Computed values

* Co₃Ir₅ (P4/mmm): PBEsol+SOC (remark: another spin order may be lower) total spin moment per formula unit 3.58 μB
* Zr₂MnK₂Te₆ (C2/m): r2SCAN+rVV10 total spin moment per formula unit 0.00 μB
* manganese tungsten oxide (P2/c): r2SCAN+rVV10 total spin moment per formula unit 0.00 μB
* RuTiSr₂O₆ (Fm3̄m): r2SCAN+SOC total spin moment per formula unit 1.99 μB
* VTi₂S₄Te₂ (C2/m): rev-vdW-DF2 (remark: another spin order may be lower) total spin moment per formula unit 1.95 μB
* Ga₂BaSe₂S₂ (Cccm): r²SCAN total spin moment per formula unit 0.00 μB
* HfBi₂NiO₆ (R3): PBEsol0 (remark: other calculations of this phase find no net moment) total spin moment per formula unit 2.0 μB
* dimagnesium silicide (P6̄2m): r²SCAN total spin moment per formula unit 0.00 μB
* cerium hexaboride (Pm3̄m): r2SCAN+D3 (remark: in its own antiferromagnetic order) total spin moment per formula unit 0.00 μB
* CdInEuSb₂ (P3m1): GGA-PBEsol (remark: another spin order may be lower) total spin moment per formula unit 6.90 μB
* InPt₅Co₄ (P4/mmm): GGA-PBEsol (remark: another spin order may be lower) total spin moment per formula unit 9.11 μB
* Ga₃PtMn₅ (C2/m): r²SCAN total spin moment per formula unit 0.00 μB
* Pt₄Hf₃Sb₄ (I4̄2m): r²SCAN total spin moment per formula unit 0.00 μB
* rock-salt vanadium(IV) carbide (Fm3̄m): GGA-PBEsol total spin moment per formula unit 0.00 μB
* Ti₂B₃ (Cmcm): r²SCAN total spin moment per formula unit 0.00 μB
* V₂O₉Se₂ (P2₁/c): r²SCAN total spin moment per formula unit 0.00 μB
* Pt₂Ra (P6/mmm): GGA-PBE total spin moment per formula unit 0.00 μB
* Au₂AgMnS₄ (I4̄2m): GGA-PBEsol (remark: another spin order may be lower) total spin moment per formula unit 2.00 μB
* spinel Ti₂LiO₄: r2SCAN+U total spin moment per formula unit 0.00 μB
* TcCsH₈ (P6̄2m): r²SCAN total spin moment per formula unit 0.00 μB
* CoTh₃ (Cmcm): GGA-PBEsol total spin moment per formula unit 0.00 μB
* Cr₄AlS₈ (F4̄3m): r²SCAN total spin moment per formula unit 11.00 μB
* keithconnite (Pd₂₀Te₇): r²SCAN total spin moment per formula unit 0.00 μB
* IrMgSr₃O₆ (R3̄c): r²SCAN total spin moment per formula unit 1.00 μB